Calculated properties

Q: What does MACE-MPA-0 (machine-learned potential) give for orthorhombic MoSi₂Zr₃ (Fmm2)?
A: The lowest optical phonon frequency at Γ (imaginary shown as negative) is 35.12 cm^-1.